First-principles data

According to r²SCAN, orthorhombic HfSc₃Zr₄ in Pmm2 has a reflectance (450 nm) of 56 %, a reflectance (550 nm) of 55 %, a reflectance (633 nm) of 54 % and a reflectance (650 nm) of 54 %.
According to r²SCAN, tetragonal RhWZn in P4/nmm has a reflectance (450 nm) of 58 %, a reflectance (550 nm) of 64 %, a reflectance (633 nm) of 64 % and a reflectance (650 nm) of 64 %.
At the r²SCAN level, orthorhombic CoGeY₂ in Amm2 shows a reflectance (450 nm) of 47 %, a reflectance (550 nm) of 50 %, a reflectance (633 nm) of 49 % and a reflectance (650 nm) of 50 %.
At the r²SCAN level, DyRh3C in Pm-3m shows a reflectance (450 nm) of 52 %, a reflectance (550 nm) of 55 %, a reflectance (633 nm) of 50 % and a reflectance (650 nm) of 49 %.
At the r²SCAN level, Ti2TaRh3 in P4/mmm shows a reflectance (450 nm) of 51 %, a reflectance (550 nm) of 53 %, a reflectance (633 nm) of 54 % and a reflectance (650 nm) of 55 %.
At the r²SCAN level, hexagonal BaCu₃Pd₂ in P6/mmm shows a reflectance (450 nm) of 49 %, a reflectance (550 nm) of 49 %, a reflectance (633 nm) of 52 % and a reflectance (650 nm) of 53 %.
According to r²SCAN, tetragonal As₂ScY₂ in P4/mbm has a reflectance (450 nm) of 39 %, a reflectance (550 nm) of 38 %, a reflectance (633 nm) of 41 % and a reflectance (650 nm) of 41 %.
According to r²SCAN, tetragonal PtRh₄SnZn₂ in P4/mmm has a reflectance (450 nm) of 57 %, a reflectance (550 nm) of 60 %, a reflectance (633 nm) of 62 % and a reflectance (650 nm) of 63 %.
At the r²SCAN level, monoclinic ordered W₀.₅Mo₀.₅ in P2₁/m shows a reflectance (450 nm) of 56 %, a reflectance (550 nm) of 58 %, a reflectance (633 nm) of 57 % and a reflectance (650 nm) of 57 %.
According to r²SCAN, rhombohedral Ag₃Pd₃Se₈ in R-3m has a reflectance (450 nm) of 50 %, a reflectance (550 nm) of 51 %, a reflectance (633 nm) of 49 % and a reflectance (650 nm) of 48 %.
According to r²SCAN, tetragonal LaMg₂Pd₉ in P4/mmm has a reflectance (450 nm) of 54 %, a reflectance (550 nm) of 52 %, a reflectance (633 nm) of 49 % and a reflectance (650 nm) of 50 %.
According to r²SCAN, tetragonal Au₃Ca₂CuGe₄ in P-4m2 has a reflectance (450 nm) of 40 %, a reflectance (550 nm) of 43 %, a reflectance (633 nm) of 57 % and a reflectance (650 nm) of 59 %.